Simulation summary

Within PBEsol+SOC, the neutral hydrogen interstitial (H_{i}) in C (carbon) [P6/mmm, no. 191] (72-atom simulation cell) is found to have a net spin moment of the cell of 0.990 μB, a largest spin moment on one atom of 0.345 μB and a largest orbital moment on one atom, in size of 0.000 μB. Measurements on NaI (Fm-3m) find a cohesive energy of 2.606 eV per atom. Measurements on NaI (phase not stated) find a density of 3.667 g/cm³ (273 K, cubic). Within r²SCAN, NaI (sodium iodide) [P63/mmc, no. 194] (spin polarization neglected) is found to have a density of 3.03 g/cm³ and a cohesive energy of 2.60 eV/atom.